{"formula": "Ti3Mo3C4N2", "sg": "P4mm, tetragonal", "xc": "r2SCAN meta-GGA", "ρ_calc [g cm⁻³]": 6.981, "mean NN distance [Å]": 2.122, "a-axis lattice constant [Å]": 3.052, "cell length c [Å]": 12.96, "average nearest-neighbor distance at the 6-coordinate Mo site [Å]": 2.160}
{"formula": "HfTi4Mo3", "sg": "R-3m", "xc": "r2SCAN meta-GGA", "ρ_calc [g cm⁻³]": 8.10, "signed distance to the hull of all other phases (positive above) [meV/atom]": 26, "cohesion energy [eV per atom]": 5.32, "total DOS at the Fermi energy [per eV per atom]": 1.09}
{"formula": "In2SnTe", "sg": "I-42d, tetragonal", "xc": "r2SCAN meta-GGA", "ρ_calc [g cm⁻³]": 5.40, "cohesion energy [eV per atom]": 2.81}
{"formula": "BaCaCu", "sg": "Cmcm, orthorhombic", "xc": "r2SCAN meta-GGA", "ρ_calc [g cm⁻³]": 3.63}
{"formula": "V5NbC2N4", "sg": "Amm2, orthorhombic", "xc": "r2SCAN meta-GGA", "ρ_calc [g cm⁻³]": 6.122, "mean NN distance [Å]": 1.975, "a-axis lattice constant [Å]": 5.427, "lattice parameter b [Å]": 8.578, "cell length c [Å]": 4.984, "mean first-shell distance ⟨R⟩ for the V site [Å]": 2.025}
{"formula": "MgAg5", "sg": "P-62m, hexagonal", "xc": "r2SCAN meta-GGA", "ρ_calc [g cm⁻³]": 8.96, "signed distance to the hull of all other phases (positive above) [meV/atom]": 7, "cohesion energy [eV per atom]": 2.76, "total DOS at the Fermi energy [per eV per atom]": 0.27}
{"formula": "ordered ZnGeAs1.5P0.5", "sg": "C2, monoclinic", "xc": "r2SCAN meta-GGA", "ρ_calc [g cm⁻³]": 5.06, "signed distance to the hull of all other phases (positive above) [meV/atom]": 3, "cohesion energy [eV per atom]": 3.08}
{"formula": "Sc9Sn2N8", "sg": "R-3m", "case": "no spin", "xc": "r²SCAN+rVV10", "ρ_calc [g cm⁻³]": 4.86, "cohesion energy [eV per atom]": 6.30, "total DOS at the Fermi energy [per eV per atom]": 0.327}
{"formula": "Hf5Ru3", "sg": "P4/mmm, tetragonal", "xc": "r2SCAN meta-GGA", "ρ_calc [g cm⁻³]": 13.84, "signed distance to the hull of all other phases (positive above) [meV/atom]": 44, "cohesion energy [eV per atom]": 7.00, "total DOS at the Fermi energy [per eV per atom]": 0.607}
{"formula": "MgAg4Bi2", "sg": "C2/c, monoclinic", "xc": "r²SCAN+rVV10", "ρ_calc [g cm⁻³]": 9.30, "signed distance to the hull of all other phases (positive above) [meV/atom]": 34, "cohesion energy [eV per atom]": 2.84, "total DOS at the Fermi energy [per eV per atom]": 0.26}
{"formula": "Au2InGaAlSn", "sg": "P-4m2, tetragonal", "xc": "r2SCAN meta-GGA", "ρ_calc [g cm⁻³]": 9.42, "signed distance to the hull of all other phases (positive above) [meV/atom]": 35, "cohesion energy [eV per atom]": 3.40, "total DOS at the Fermi energy [per eV per atom]": 0.26}
{"formula": "SrFe2O6", "sg": "P-31m, trigonal", "xc": "r2SCAN meta-GGA", "remark": "not the ground state", "ρ_calc [g cm⁻³]": 4.422, "mean NN distance [Å]": 1.909, "a-axis lattice constant [Å]": 4.862, "cell length c [Å]": 5.417, "average nearest-neighbor distance at the 6-coordinate Fe site [Å]": 1.835}
{"formula": "ZrCoBC", "sg": "P4/nmm, tetragonal", "xc": "r2SCAN meta-GGA", "ρ_calc [g cm⁻³]": 6.82, "signed distance to the hull of all other phases (positive above) [meV/atom]": 19, "cohesion energy [eV per atom]": 6.67, "total DOS at the Fermi energy [per eV per atom]": 0.23}
{"formula": "ScMoO2", "sg": "P6_3/mmc, hexagonal", "xc": "r2SCAN meta-GGA", "ρ_calc [g cm⁻³]": 5.41, "signed distance to the hull of all other phases (positive above) [meV/atom]": 324, "cohesion energy [eV per atom]": 6.32, "total DOS at the Fermi energy [per eV per atom]": 0.27}
{"formula": "Y2HfO5", "sg": "Cmcm, orthorhombic", "xc": "r2SCAN meta-GGA", "ρ_calc [g cm⁻³]": 5.845, "mean NN distance [Å]": 2.113, "a-axis lattice constant [Å]": 4.091, "lattice parameter b [Å]": 11.19, "cell length c [Å]": 10.84, "average nearest-neighbor distance at the 6-coordinate Y site [Å]": 2.275}
{"formula": "Y3SnSe2", "sg": "C2/c, monoclinic", "xc": "r²SCAN+rVV10", "ρ_calc [g cm⁻³]": 5.81, "signed distance to the hull of all other phases (positive above) [meV/atom]": -5, "cohesion energy [eV per atom]": 5.36, "total DOS at the Fermi energy [per eV per atom]": 0.27}
{"formula": "Ca2AlNbO6", "sg": "I4/m", "xc": "r2SCAN meta-GGA", "ρ_calc [g cm⁻³]": 4.43}
{"formula": "Sc3ZrN", "sg": "P6_3/mmc, hexagonal", "xc": "r2SCAN meta-GGA", "ρ_calc [g cm⁻³]": 4.11, "signed distance to the hull of all other phases (positive above) [meV/atom]": 75, "cohesion energy [eV per atom]": 5.32, "total DOS at the Fermi energy [per eV per atom]": 0.57}
{"formula": "Cs5SnP3", "sg": "P2_1/c, monoclinic", "xc": "r²SCAN+rVV10", "ρ_calc [g cm⁻³]": 4.40, "signed distance to the hull of all other phases (positive above) [meV/atom]": 21, "cohesion energy [eV per atom]": 2.51}
{"formula": "glassy Ti22.8Ba15.8O61.4", "xc": "r²SCAN+rVV10", "remark": "a learned potential made the glass", "density d [g cm⁻³]": 4.59}
{"formula": "TmYO2(O2)", "sg": "Cm, monoclinic", "xc": "r2SCAN meta-GGA", "ρ_calc [g cm⁻³]": 7.12, "signed distance to the hull of all other phases (positive above) [meV/atom]": 9}
{"formula": "I-Cu2MoS4", "sg": "I-42m", "xc": "r²SCAN+rVV10", "ρ_calc [g cm⁻³]": 4.02, "signed distance to the hull of all other phases (positive above) [meV/atom]": 69, "cohesion energy [eV per atom]": 4.32}
{"formula": "Fe5IrSi2", "sg": "R3m, rhombohedral", "xc": "r2SCAN meta-GGA", "ρ_calc [g cm⁻³]": 9.37, "signed distance to the hull of all other phases (positive above) [meV/atom]": 10, "cohesion energy [eV per atom]": 5.27, "total DOS at the Fermi energy [per eV per atom]": 0.44}
{"formula": "Ba2ZnV2O8", "sg": "P2_1/c, monoclinic", "xc": "r²SCAN+U", "ρ_calc [g cm⁻³]": 4.78, "signed distance to the hull of all other phases (positive above) [meV/atom]": -6}
{"formula": "bismuth oxytelluride", "sg": "I4/mmm, tetragonal", "xc": "r2SCAN meta-GGA", "ρ_calc [g cm⁻³]": 9.43, "signed distance to the hull of all other phases (positive above) [meV/atom]": -7, "cohesion energy [eV per atom]": 3.46}
{"formula": "CsRb2Ag2GaSeS3", "sg": "P21/c", "xc": "r2SCAN meta-GGA", "ρ_calc [g cm⁻³]": 3.93, "signed distance to the hull of all other phases (positive above) [meV/atom]": 26, "cohesion energy [eV per atom]": 3.19}
{"formula": "Tl3In2O5(OH)5", "sg": "Pnma, orthorhombic", "xc": "r²SCAN+rVV10", "ρ_calc [g cm⁻³]": 7.54, "signed distance to the hull of all other phases (positive above) [meV/atom]": 15, "cohesion energy [eV per atom]": 3.83}
{"formula": "Cu2ZrGeO6", "sg": "P2/c, monoclinic", "xc": "r2SCAN meta-GGA", "ρ_calc [g cm⁻³]": 5.90, "signed distance to the hull of all other phases (positive above) [meV/atom]": 48, "cohesion energy [eV per atom]": 5.38}
{"formula": "Mn4Fe3Pd", "sg": "Fmmm, orthorhombic", "xc": "DFT (PBEsol)", "ρ_calc [g cm⁻³]": 8.902, "mean NN distance [Å]": 2.458, "a-axis lattice constant [Å]": 5.614, "lattice parameter b [Å]": 8.070, "cell length c [Å]": 8.132, "average nearest-neighbor distance at the 8-coordinate Pd site [Å]": 2.464}
{"formula": "Hf3Au2", "sg": "I4/mmm, tetragonal", "xc": "r2SCAN meta-GGA", "ρ_calc [g cm⁻³]": 15.42, "a-axis lattice constant [Å]": 3.464, "cell length c [Å]": 16.68, "average nearest-neighbor distance at the 14-coordinate Hf site [Å]": 3.205}
{"formula": "glassy GeSiTeSe (atomic ratio Ge:Si:Te:Se = 22:14:12:52)", "xc": "r²SCAN+rVV10", "remark": "a learned potential made the glass", "volumetric mass density [g cm⁻³]": 4.100, "Young modulus [GPa]": 16.266, "average coordination number Z": 2.703, "mean bond distance [Å]": 2.402, "formation energy [eV per atom]": -0.227}
{"formula": "CuGeAsSe", "sg": "Pca21", "xc": "r²SCAN+rVV10", "ρ_calc [g cm⁻³]": 5.61, "signed distance to the hull of all other phases (positive above) [meV/atom]": 7, "cohesion energy [eV per atom]": 3.66}